With SevenNet-0+D3(BJ) (machine-learned potential), we obtain for a 2D form of trigonal Hf2 S6 Zr1 (P-31m) (1L nanosheet) a cleavage energy of 0.4 J/m².
Calculations on a 2D form of romarchite (SnO) (2L) with LDA yield a cleavage energy of 0.6 J/m².